Simulation summary

formula  space group  theory  computed electronic band gap [eV]
Rb3Bi2InS6  C2/m  HSE06  2.40